First-principles data

At the HSE level, C₆H₆CdN₄O₄ (P1̄) shows a calculated smallest direct band-gap energy E_g,dir of 3.62 eV and a calculated band gap including spin-orbit coupling of 3.57 eV.
At the PBE0 level, Pb₂(VO)₃(SeO₃)₅ (Pnma) shows a calculated smallest direct band-gap energy E_g,dir of 4.75 eV.
At the HSE level, CuBe₂BS₄ (Pmn2₁) shows a calculated smallest direct band-gap energy E_g,dir of 3.86 eV.
At the r²SCAN level, CsRbCd₂Al₂Te₆ (C2/c) shows a calculated smallest direct band-gap energy E_g,dir of 2.19 eV.